DFT results

Compound  Symmetry  Case  Functional  Result
NiCr2PaO8  No. 119  -  r2SCAN+U shifted to the HSE06 gap  calculated E_onset − E_g 0.42 eV; direct absorption onset at α = 10 μm⁻¹ 2.72 eV; absorption coefficient at 589 nm from direct transitions 0.097 per μm; ideal solar conversion efficiency of a 0.5 micron thick PV cell without phonon-assisted absorption 13.8 %
PbHgSe2  No. 166  -  PET-OMAD-S (machine-learned potential)  lowest zone-center optical phonon frequency (negative if imaginary) 49.32 cm^-1
Sc6ZnTe2  No. 189  -  r2SCAN  ΔE_f -0.72 eV per atom
TiTeSe  No. 156  -  r2SCAN+rVV10  layer strain upon isolation from the bulk 0.0 %; bulk layer spacing d 6.43 angstrom; shortest interlayer contact 3.84 angstrom
MgNiP2O7  No. 1  -  r2SCAN+U  incompressibility 122 GPa
filled skutterudite PrOs4As12  -  -  r2SCAN  N(E_F) including spin-orbit coupling 0.59 per eV per atom
BeCu2Br4  No. 121  -  PBEsol  calculated E_g^dir 1.858 eV
CaRh2In2  P4/mbm  -  r2SCAN  ΔE_f -0.57 eV per atom
Pm-3m MgAu(110) on Pm-3m TiRe(110)  -  -  r2SCAN+rVV10  ideal work of separation (W_sep) 3.49 J/m²; shortest interatomic distance across the interface 2.79 angstrom; Φ(MgAu) − Φ(TiRe) -0.578 eV
NbWGe2Si2  No. 12  under 2.5 GPa  SCAN  calculated bandgap 0.00 eV
Fr4Ca3Br10  I4/mmm  -  r2SCAN+SOC  spin splitting of the valence band 0.00 meV; spin-splitting coefficient α_VB 0.00 eV Å; conduction-band spin splitting Δ_c 0.00 meV; coefficient α of the linear-in-k spin splitting in the conduction band 0.00 eV Å
CdAl3(BO3)4  R32  -  r2SCAN  DOS at the Fermi level 0.13 per eV per atom
CaAl2Te4  No. 125  -  r2SCAN+rVV10  DOS effective mass m_d* of the conduction band 0.29 mₑ; conduction-band effective DOS at 300 K 3.9e+18 per cm³; energy separation to the next conduction band 1.01 eV; effective mass of a hole (m*_h) 0.55 mₑ; m_dh* 1.6 mₑ; effective density of states for holes at T = 300 K 5e+19 per cm³
Sr2FeVO6  No. 123  -  HSE06  calculated bandgap 0.00 eV
BiInCl4  C2/c  -  r2SCAN+rVV10  hull distance 142 meV atom⁻¹; E_coh 2.85 eV per atom; ρ 3.85 g/cc; formation energy with SOC -1.032 eV per atom
Ra2Si5N8  No. 31  temperature: 300  Boltzmann equation in PET-MAD, on a structure that the potential relaxed and DFT didn't  MLIP-BTE ⟨κ_lat⟩ at 300 K 7.72 W m-1 K-1; mean phonon thermal conductivity κ_ph at 300 K for isotopically pure material (Boltzmann transport, machine-learned force field) 7.76 W m-1 K-1; average phonon broadening relative to mode frequency at 300 K from the BTE with a machine-learning force field 0.75 %; proportion of lattice thermal conductivity due to interband phonon tunnelling at 300 K (Boltzmann transport, machine-learned interatomic potential) 5.47 %; relative contribution of four-phonon processes to the scattering of heat-carrying modes at 300 K, from the Boltzmann transport equation with a machine-learned potential 4.4 %; Λ at κ_cum/κ_L = 0.5 (MLP-based phonon BTE, 300 K) 73.1 nm